1. rock-salt protactinium nitride: r²SCAN unit cell volume (8 atoms) 121.0 Å³, volume per atom 15.12 Å³
2. Ga6AlIn5As3Sb9 in Cm: r²SCAN unit cell volume (Z = 2) 1431 Å³
3. AgSBr3 in P-1: r²SCAN+rVV10 unit cell volume 275.0 Å³, number of atoms in the cell 10, volume per atom 27.50 Å³
4. intermetallic HfZrNb4Al8 in P4/mmm, #123: GGA-PBEsol unit cell volume 241.2 Å³, number of formula units Z 1
5. intermetallic Co4Ni2Al5In in I4/mmm, #139: PET-OMat-S (machine-learned potential) unit cell volume 297.7 Å³, number of atoms in the cell 24
6. ZnSbAs in P3m1, #156: rev-vdW-DF2 unit cell volume (3 atoms) 68.13 Å³, volume per atom 22.71 Å³
7. K2PtI3Br in Amm2, #38: PET-OMat-S (machine-learned potential) unit cell volume (Z = 2) 593.9 Å³
8. Sn5SSeTe3 in Cm, #8: PBE0 unit cell volume 611.8 Å³, number of formula units Z 2
9. Zn3SSeTe in Imm2, #44: revTPSS unit cell volume 275.1 Å³, number of atoms in the cell 12, volume per atom 22.92 Å³
10. Ti2TaB6 (titanium tantalum boride) in P6/mmm, #191: DFT-LDA unit cell volume (9 atoms) 76.04 Å³
11. zinc-blende aluminum arsenide: PET-OMat-S (machine-learned potential) unit cell volume 188.5 Å³, number of formula units Z 4
12. intermetallic TaMoRuIr5 in Pmm2, #25: SevenNet-0 (machine-learned potential) unit cell volume (Z = 1) 119.7 Å³, volume per atom 14.96 Å³
13. TiPdGe2 (titanium palladium germanide) in Pmn21, #31: GGA-PBEsol unit cell volume (8 atoms) 125.1 Å³
14. Cs2HfCl4Br2 in C2/m: HSE unit cell volume 626.3 Å³, number of atoms in the cell 18, volume per atom 34.79 Å³
15. PbPTe3 in R-3, #148: rev-vdW-DF2 unit cell volume (hexagonal axes) 986.3 Å³, number of atoms in the cell 30
16. intermetallic Cd4LaLi in Pmma, #51: r²SCAN unit cell volume 277.4 Å³, number of formula units Z 2